Crystal & Symmetry & Case & Method & Remark & Result \\
\hline
trigonal ScAlTeO6 & P-31c & p-type transport & HSE06+SOC & - & thermoelectric power at 900 K and a carrier density of 1e+18 cm⁻³ 883 uV/K; thermoelectric power at 900 K and a carrier density of 1e+19 cm⁻³ 685 uV/K; thermoelectric power at 900 K and a carrier density of 1e+20 cm⁻³ 487 uV/K; thermoelectric power at 900 K and a carrier density of 1e+21 cm⁻³ 290 uV/K \\
monoclinic BiIn2GaS6 & P21/m & p-type transport & r2SCAN+SOC & - & thermoelectric power at 900 K and a carrier density of 1e+18 cm⁻³ 776 uV/K; thermoelectric power at 900 K and a carrier density of 1e+19 cm⁻³ 578 uV/K; thermoelectric power at 900 K and a carrier density of 1e+20 cm⁻³ 380 uV/K; thermoelectric power at 900 K and a carrier density of 1e+21 cm⁻³ 186 uV/K \\
LaYO2Se & P21/m & electrons & r2SCAN+SOC & - & thermoelectric power at 900 K and a carrier density of 1e+18 cm⁻³ -709 uV/K; thermoelectric power at 900 K and a carrier density of 1e+19 cm⁻³ -511 uV/K; thermoelectric power at 900 K and a carrier density of 1e+20 cm⁻³ -316 uV/K; thermoelectric power at 900 K and a carrier density of 1e+21 cm⁻³ -142 uV/K \\
orthorhombic SrCu2SiSe4 & I222 & negative charge carriers (e⁻) & HSE06+SOC & - & thermoelectric power at 900 K and a carrier density of 1e+18 cm⁻³ -516 uV/K; thermoelectric power at 900 K and a carrier density of 1e+19 cm⁻³ -320 uV/K; thermoelectric power at 900 K and a carrier density of 1e+20 cm⁻³ -146 uV/K \\
triclinic Sc4Ti3O12 & P1 & negative charge carriers (e⁻) & r2SCAN+SOC & - & thermoelectric power at 900 K and a carrier density of 1e+18 cm⁻³ -809 uV/K; thermoelectric power at 900 K and a carrier density of 1e+19 cm⁻³ -611 uV/K; thermoelectric power at 900 K and a carrier density of 1e+20 cm⁻³ -412 uV/K; thermoelectric power at 900 K and a carrier density of 1e+21 cm⁻³ -217 uV/K \\
rhombohedral Ag3BiS3 & R3c & negative charge carriers (e⁻) & HSE06+SOC & - & thermoelectric power at 900 K and a carrier density of 1e+18 cm⁻³ -666 uV/K; thermoelectric power at 900 K and a carrier density of 1e+19 cm⁻³ -471 uV/K; thermoelectric power at 900 K and a carrier density of 1e+20 cm⁻³ -276 uV/K; thermoelectric power at 900 K and a carrier density of 1e+21 cm⁻³ -102 uV/K \\
monoclinic GaH2P3O10·2H2O & P2/c & negative charge carriers (e⁻) & r2SCAN+SOC & - & thermoelectric power at 900 K and a carrier density of 1e+18 cm⁻³ -550 uV/K; thermoelectric power at 900 K and a carrier density of 1e+19 cm⁻³ -354 uV/K; thermoelectric power at 900 K and a carrier density of 1e+20 cm⁻³ -169 uV/K \\
CrVO4-type indium phosphate & Cmcm & negative charge carriers (e⁻) & r2SCAN+SOC & - & thermoelectric power at 900 K and a carrier density of 1e+18 cm⁻³ -514 uV/K; thermoelectric power at 900 K and a carrier density of 1e+19 cm⁻³ -318 uV/K; thermoelectric power at 900 K and a carrier density of 1e+20 cm⁻³ -140 uV/K \\
orthorhombic ErSeI & Pmmn & negative charge carriers (e⁻) & r2SCAN+SOC & - & thermoelectric power at 900 K and a carrier density of 1e+18 cm⁻³ -759 uV/K; thermoelectric power at 900 K and a carrier density of 1e+19 cm⁻³ -561 uV/K; thermoelectric power at 900 K and a carrier density of 1e+20 cm⁻³ -364 uV/K; thermoelectric power at 900 K and a carrier density of 1e+21 cm⁻³ -178 uV/K \\
tetragonal AgCuGa2Se4 & I-4 & negative charge carriers (e⁻) & HSE06+SOC & - & thermoelectric power at 900 K and a carrier density of 1e+18 cm⁻³ -372 uV/K; thermoelectric power at 900 K and a carrier density of 1e+19 cm⁻³ -187 uV/K; thermoelectric power at 900 K and a carrier density of 1e+20 cm⁻³ -66 uV/K \\
KYTe2 & R-3m & holes & HSE06+SOC & - & thermoelectric power at 900 K and a carrier density of 1e+18 cm⁻³ 560 uV/K; thermoelectric power at 900 K and a carrier density of 1e+19 cm⁻³ 363 uV/K; thermoelectric power at 900 K and a carrier density of 1e+20 cm⁻³ 183 uV/K; thermoelectric power at 900 K and a carrier density of 1e+21 cm⁻³ 68 uV/K \\
monoclinic Ag2B2SeS3 & C2 & negative charge carriers (e⁻) & r2SCAN+SOC & - & thermoelectric power at 900 K and a carrier density of 1e+18 cm⁻³ -542 uV/K; thermoelectric power at 900 K and a carrier density of 1e+19 cm⁻³ -347 uV/K; thermoelectric power at 900 K and a carrier density of 1e+20 cm⁻³ -182 uV/K; thermoelectric power at 900 K and a carrier density of 1e+21 cm⁻³ -101 uV/K \\
tetragonal BeZnSn2As4 & I-4 & negative charge carriers (e⁻) & r2SCAN+SOC & The undoped crystal's own electrons and holes change the coefficient by 10 μV/K or more up to 10¹⁸ per cm³ at 900 K, and the second set's often at heavier doping and lower temperature too. Those values hang on the gap, and on giving electrons and holes the same relaxation time. r2SCAN usually makes a gap too narrow. HSE06 gives these bands a gap of 1.09 eV & thermoelectric power at 900 K and a carrier density of 1e+18 cm⁻³ -459 uV/K; thermoelectric power at 900 K and a carrier density of 1e+19 cm⁻³ -374 uV/K; thermoelectric power at 900 K and a carrier density of 1e+20 cm⁻³ -217 uV/K; thermoelectric power at 900 K and a carrier density of 1e+21 cm⁻³ -117 uV/K \\
triclinic potassium dihydrogen phosphate & P-1 & negative charge carriers (e⁻) & HSE06+SOC & - & thermoelectric power at 900 K and a carrier density of 1e+18 cm⁻³ -552 uV/K; thermoelectric power at 900 K and a carrier density of 1e+19 cm⁻³ -355 uV/K; thermoelectric power at 900 K and a carrier density of 1e+20 cm⁻³ -170 uV/K \\
triclinic silver ditungstate & P-1 & negative charge carriers (e⁻) & HSE06+SOC & - & thermoelectric power at 900 K and a carrier density of 1e+18 cm⁻³ -731 uV/K; thermoelectric power at 900 K and a carrier density of 1e+19 cm⁻³ -533 uV/K; thermoelectric power at 900 K and a carrier density of 1e+20 cm⁻³ -334 uV/K; thermoelectric power at 900 K and a carrier density of 1e+21 cm⁻³ -135 uV/K \\
pilsenite (Bi4Te3) & - & p-type transport & r2SCAN+SOC & The undoped crystal's own electrons and holes change the coefficient by 10 μV/K or more up to 10¹⁹ per cm³ at 300 K, up to 10²⁰ at 600 K and up to 10²⁰ at 900 K, and the second set's often at heavier doping and lower temperature too. Those values, of which some even have their sign reversed, hang on the overlap, and on giving electrons and holes the same relaxation time. r2SCAN can close a real gap & thermoelectric power at 900 K and a carrier density of 1e+18 cm⁻³ -54 uV/K; thermoelectric power at 900 K and a carrier density of 1e+19 cm⁻³ -48 uV/K; thermoelectric power at 900 K and a carrier density of 1e+21 cm⁻³ 69 uV/K \\